First-principles data

Compound; Space group; System; Method; Remark; Result
Ba3Pa2As2O5; I4/mmm; -; r2SCAN meta-GGA; -; "energy above the convex hull 42 meV/atom; atomization energy per atom 6.09 eV atom⁻¹; mass per unit volume 6.72 g/cm3; formation energy E_f calculated with spin–orbit coupling (SOC) -2.871 eV atom⁻¹"
HfZrTiS6; P312, trigonal; -; r2SCAN+D3(BJ); -; formation energy -1.77 eV atom⁻¹
LaCuMgSe3; P21/m, monoclinic; T/K = 300; r2SCAN meta-GGA; -; "lattice contribution to the thermal conductivity parallel to a 1.4 W/m-K; κ_L along b 2.4 W/m-K; lattice thermal conductivity along [001] 1.7 W/m-K"
BiSbS2F2; Pmn21, orthorhombic; -; HSE06+D3(BJ); -; formation energy -1.29 eV atom⁻¹
sulfur (S); P3221, trigonal; uniaxial strain ∥ [0001]: +1.5%; rVV10; doubtful: it relaxed to a cell whose proportions differ from the given one's by over 8%; lowest zone-center optical phonon frequency (negative if imaginary) 11.41 cm-1
Pd5Zn; C2/m; -; r2SCAN meta-GGA; -; "real part of the dielectric constant at a wavelength of 633 nm -13; imaginary part of the dielectric function at 633 nm 18"
La3IrZn; Fmmm, orthorhombic; -; r2SCAN meta-GGA; -; "DOS at the Fermi level (SOC included) 0.82 per eV per atom; cohesive energy including spin-orbit coupling 4.36 eV atom⁻¹"
HgIn6Te4; P-1, triclinic; -; r2SCAN+rVV10; -; DOS at the Fermi level (SOC included) 0.31 per eV per atom
TiTa(PO4)3; R3c, rhombohedral; -; r2SCAN meta-GGA; -; "u_rms of O along c at 298 K 0.121 Å; r.m.s. amplitude of thermal vibration of O transverse to the c-axis at T = 298 K 0.120 Å"
PmPo; Fm-3m, cubic; -; r2SCAN+rVV10; -; "interband ε_2 at 0.5 eV 6.2; interband ε_2 at 0.75 eV 3.7; interband ε_2 at 1 eV 3.3; interband ε_2 at 1.25 eV 3.0; interband ε_2 at 1.5 eV 2.8; interband ε_2 at 2 eV 2.9"
Zr3SiC2; P63/mmc, hexagonal; -; r2SCAN meta-GGA; -; "C11 331 GPa; C12 92.5 GPa; C13 105 GPa; C33 313 GPa; C44 133 GPa"
ScTiAu4; P4/mmm, tetragonal; -; r2SCAN meta-GGA; -; "mean net atomic charge of Sc from Bader analysis 1.70 e; mean net atomic charge of Ti from Bader analysis 1.57 e; mean net atomic charge of Au from Bader analysis -0.82 e"
RbCrUO6; P21/c, monoclinic; -; r2SCAN+U; -; "zz component of the Rb electric-field-gradient tensor in its principal axis system -3.58 ×10²¹ V/m²; quadrupole asymmetry parameter for rubidium 0.52; magnitude of C_Q(Rb) 11.5 MHz; highest-frequency Rb NQR line 6.02 MHz; zz component of the Cr electric-field-gradient tensor in its principal axis system 10.5 ×10²¹ V/m²; quadrupole asymmetry parameter for chromium 0.08"
ZrIrSi; Pnma, orthorhombic; -; the Boltzmann equation for a metal (on r2SCAN's electron-phonon coupling, with PBEsol's spin-orbit correction); -; "electron mean free path λ at 300 K (r2SCAN, with any SOC correction) 1.9 nm; phonon-limited electrical resistivity at 300 K (r2SCAN, including any spin-orbit correction) 109.01 μΩ-cm; r2SCAN resistivity of a square wire of width 8 nm at 300 K, including any spin-orbit correction 98.1 μΩ-cm; Drude momentum relaxation time of electrons at 300 K in r2SCAN, with any spin-orbit coupling correction included 6.1 fs; ratio of the resistivity along the least conductive direction to that along the most conductive 1.75; intrinsic (phonon-limited) resistivity along the easy transport direction at 300 K 85.27 μΩ-cm"
CaTiNiPtBi2; I212121, orthorhombic; (001) surface, treated as non-magnetic; r2SCAN meta-GGA; -; surface ionisation energy 3.99 eV
TlC3ON3; C2/c, monoclinic; -; r2SCAN with spin–orbit coupling; -; r2SCAN-calculated gap including spin-orbit effects 1.76 eV
La4Al2O9; P21/c; La on Al's site, site 4e at 0.15 0.19 0.62; r2SCAN with HSE06 band edges; -; "(0/+) CTL above the VBM 1.06 eV; (0/+) CTL below the CBM 4.65 eV; (−/0) CTL above the VBM 4.96 eV; (−/0) CTL below the CBM 0.75 eV; (2−/−) CTL above the VBM 5.40 eV; (2−/−) CTL below the CBM 0.31 eV"
pyrochlore scandium disilicate; Fd-3m, cubic; Sc_Si; r2SCAN with HSE06 band edges; further charges may be stable; "(−/0) CTL above the VBM 1.21 eV; (−/0) CTL below the CBM 4.47 eV"
Ta2Te3Se; P-6m2, hexagonal; -; r2SCAN+rVV10; -; "slope of ln(magnetic moment) vs. ln(volume) 1.11; modulus of hydrostatic compression 33.7 GPa"
In2Sn7; P-31m; -; HSEsol; -; electronic DOS in a window of about ±0.2 eV centered on the Fermi energy 0.408 states/eV per atom
BaSrYNbO6; P-1; -; r2SCAN meta-GGA; -; "slope of E_g versus pressure 20.0 meV/GPa; computed volume deformation potential of the band gap a_V -2.90 eV; computed direct band gap deformation potential ∂E_g,dir/∂ln V -3.01 eV; modulus of hydrostatic compression 145 GPa"
Hf6CO; C2/m, monoclinic; -; r2SCAN meta-GGA; metallic, and in good metals electrons carry most of the heat; "bulk-to-shear modulus ratio 2.68; v_l 4.20 km/s; transverse speed of sound 2.09 km/s; mean sound speed 2.35 km/s; θ_Debye 268 K; minimum phonon thermal conductivity 0.69 W/m-K"
Ba2AlTeO6; R-3m, rhombohedral; -; r2SCAN meta-GGA; -; energy separation between the two highest valence bands 1.65 eV
Ba2Ni2Ag; Immm, orthorhombic; -; r2SCAN meta-GGA; -; "zz component of the Ba electric-field-gradient tensor in its principal axis system 6.18 ×10²¹ V/m²; quadrupole asymmetry parameter for barium 0.54; magnitude of C_Q(Ba) 35.3 MHz; highest-frequency Ba NQR line 18.5 MHz; zz component of the Ni electric-field-gradient tensor in its principal axis system 4.54 ×10²¹ V/m²; quadrupole asymmetry parameter for nickel 0.68"
V4Fe2N; Fd-3m; -; r2SCAN meta-GGA; -; "minimum V–N interatomic distance 2.02 Å; minimum V–Fe interatomic distance 2.35 Å"
Cd2Sn2SbAs3; C2, monoclinic; -; r2SCAN+rVV10; -; bulk modulus B_0 54 GPa
amorphous SiO2-GeO2-SrO (25 mol% GeO2 and 24 mol% SrO, balance SiO2); -; -; r2SCAN+rVV10; "a learned potential made the glass; this method failed its lab check; its conductivities tend to be low"; "AF thermal conductivity at 300 K 0.622 W/m-K; thermal diffusivity D at T = 300 K 0.333 mm²/s"
MgSc2S3; P-3m1, trigonal; -; r2SCAN meta-GGA; -; "r2SCAN resistivity of a square wire of width 8 nm at 300 K, including any spin-orbit correction 65.1 μΩ-cm; Drude momentum relaxation time of electrons at 300 K in r2SCAN, with any spin-orbit coupling correction included 6.7 fs; r2SCAN Ziman electron-phonon resistivity at 77 K, SOC-corrected where applicable 10.19 μΩ-cm; Drude plasma frequency from r2SCAN, SOC-corrected where applicable 3.22 eV; relative increase in electron-phonon resistivity with temperature at 300 K in r²SCAN (spin-orbit correction included, if any) 0.368 % per K; resistivity anisotropy ρ_max/ρ_min (r2SCAN, with any spin-orbit correction) 11.95"
Fm-3m MgO(100) on Fd-3m MgAl2O4(100); -; -; r2SCAN+rVV10; -; "ideal work of separation (W_sep) 0.350 J/m2; shortest distance across the interface 1.86 Å; interface dipole (ID) -0.936 eV"
CaAgMgF6; P42nm, tetragonal; -; r2SCAN meta-GGA; -; "minimum Mg–F interatomic distance 1.95 Å; minimum Ag–F interatomic distance 2.11 Å; minimum Ca–F interatomic distance 2.18 Å"
Mg2In3Sn3; Pmmm, orthorhombic; (010) surface, outermost layer In3Sn, subsurface Mg2Sn2 and, on the other side, outermost layer Mg2Sn2, subsurface In3Sn; r2SCAN meta-GGA; -; "averaged surface energy E_surf 0.37 J/m2; isotropic part of the mean tensile surface stress 0.7 N/m"
Y3Mg3Cu2Zn; P-62m, hexagonal; -; r2SCAN meta-GGA; -; formation energy -0.23 eV atom⁻¹